First-principles data

We ran r2SCAN+rVV10 on AuBiAgTe₃ [P2₁/m] and found that its volume of the conventional unit cell is 343.4 Å³ and its number of atoms in the cell is 12.

When HgCs₂F₄ [I4/mmm] is calculated with WC, the volume of the conventional unit cell (Z = 2) is 310.9 Å³ and the volume per atom is 22.21 Å³.

When SrI2 [R-3m] is calculated with rev-vdW-DF2, the volume of the conventional unit cell (hexagonal axes, 18 atoms) is 812.5 Å³ and the volume per atom is 45.14 Å³.

When InMg₃N₃ [P4/mmm] is calculated with DFT-HSE06, the volume of the conventional unit cell is 87.95 Å³, the number of formula units Z is 1 and the volume per atom is 12.56 Å³.

We ran DFT-r2SCAN on ZrAl₂BaO₆ [I4/mmm] and found that its volume of the conventional unit cell (Z = 4) is 423.6 Å³.

When BiBr3 [R-3] is calculated with SCAN+rVV10, the volume of the conventional unit cell (hexagonal axes) is 840.5 Å³, the number of formula units Z is 6 and the volume per atom is 35.02 Å³.

When ZnCuSr₂ [R3m] is calculated with r2SCAN+SOC, the volume of the conventional unit cell (hexagonal axes, Z = 3) is 393.6 Å³.

When yttrium monotelluride [P4/nmm] is calculated with CHGNet 0.3.0 (machine-learned potential) (remark: doubtful), the volume of the conventional unit cell is 117.1 Å³ and the number of formula units Z is 2.

We ran r2SCAN+U on TaNi₂La₃O₉ [P3̄m1] and found that its volume of the conventional unit cell is 187.1 Å³ and its number of formula units Z is 1.

We ran MACE-MPA-0 (machine-learned potential) on AlRuMo [P6̄m2] and found that its volume of the conventional unit cell (3 atoms) is 44.11 Å³.

We ran DFT-PBEsol on Ba2AgAuIn [Pmmm] and found that its volume of the conventional unit cell is 298.5 Å³ and its number of atoms in the cell is 10.

When ZnHg₂Cd₂S₅ [Cm] is calculated with DFT-PBEsol, the volume of the conventional unit cell is 476.6 Å³ and the number of formula units Z is 2.

We ran PET-OMat-S (machine-learned potential) on Ti₂S₂Te [I4₁md] and found that its volume of the conventional unit cell is 451.9 Å³ and its number of atoms in the cell is 20.

We ran DFT-r2SCAN on BiGd₃O₃ [C2/m] and found that its volume of the conventional unit cell is 549.6 Å³, its number of formula units Z is 4 and its volume per atom is 19.63 Å³.

When TiW3 [C2/m] is calculated with EAM (force field), the volume of the conventional unit cell (Z = 4) is 260.2 Å³.

We ran CHGNet 0.3.0 (machine-learned potential) on hcp Mg [P63/mmc] and found that its volume of the conventional unit cell (2 atoms) is 45.69 Å³ and its volume per atom is 22.85 Å³.

We ran PET-MAD-S 1.6 (machine-learned potential) on Cs₃HF₂ [P3̄m1] and found that its volume of the conventional unit cell is 171.3 Å³ and its number of formula units Z is 1.

We ran PET-MAD-S 1.6 (machine-learned potential) on CdLaKF₆ [P6̄] and found that its volume of the conventional unit cell (9 atoms) is 126.1 Å³.

We ran PET-OMAD-S (machine-learned potential) on vanadium monohydride [Cccm] and found that its volume of the conventional unit cell (Z = 4) is 61.74 Å³.

When IrUGe₂ [Immm] is calculated with DFT-r2SCAN, the volume of the conventional unit cell is 616.6 Å³ and the number of formula units Z is 8.

We ran DFT-PBEsol on tetragonal silver indium disulfide and found that its volume of the conventional unit cell is 381.6 Å³, its number of atoms in the cell is 16 and its volume per atom is 23.85 Å³.

When Ge₇Si [Cm] is calculated with DFT (LDA), the volume of the conventional unit cell is 351.2 Å³ and the number of formula units Z is 2.

We ran r2SCAN+rVV10 on AlInP₂ [I4̄2d] and found that its volume of the conventional unit cell is 364.0 Å³ and its number of formula units Z is 4.

When AlGa₃Sb₄ [Cm] is calculated with DFT-PBEsol, the volume of the conventional unit cell is 460.0 Å³ and the number of formula units Z is 2.

We ran DFT-r2SCAN on Si7As5 [P2/m] and found that its volume of the conventional unit cell (48 atoms) is 1147 Å³ and its volume per atom is 23.89 Å³.

When C14H14Cl2CdN2O [P-1] is calculated with HSE06+D3, the volume of the conventional unit cell is 763.7 Å³, the number of formula units Z is 2 and the volume per atom is 11.23 Å³.

We ran PET-OMat-S+D3(BJ) (machine-learned potential) on copper tantalum selenide [P4̄3m] and found that its volume of the conventional unit cell is 172.2 Å³, its number of formula units Z is 1 and its volume per atom is 21.52 Å³.

We ran DFT-r2SCAN on TaNbO5 [Immm] and found that its volume of the conventional unit cell (28 atoms) is 387.5 Å³.

When half-Heusler yttrium platinum bismuth is calculated with DFT-PBEsol, the volume of the conventional unit cell is 293.9 Å³, the number of formula units Z is 4 and the volume per atom is 24.49 Å³.

We ran DFT-r2SCAN on Hg₂SrTl [Fm3̄m] and found that its volume of the conventional unit cell is 447.3 Å³ and its number of atoms in the cell is 16.

When In₂Ti₇B₁₂ [R3̄m] is calculated with DFT-r2SCAN, the volume of the conventional unit cell (hexagonal axes) is 645.8 Å³, the number of atoms in the cell is 63 and the volume per atom is 10.25 Å³.

When Y₂Pb₂O₇ [Fd3̄m] is calculated with DFT-r2SCAN, the volume of the conventional unit cell is 1213 Å³ and the number of formula units Z is 8.